Calculated properties

## Ag2GeSbS4 in Pmn21, Te substituting for Sb, 1 in 4
DFT (LDA) results
DOS within ~0.4 eV of EF: 0.147 states/eV per atom

## Co4Ti6Si3Ge3 in Amm2, orthorhombic, lattice parameters set to Hf6Co4Si3Ge3 values
BEEF-vdW results
DOS within ~0.4 eV of EF: 0.924 states/eV per atom